Computed values

HSE06 predicts that Pb₃O₄ in Pbam (at a pressure of 6 GPa) has a d_max from Pb to its first coordination shell of 2.801 angstrom and a ΔV/V of -11.36 %.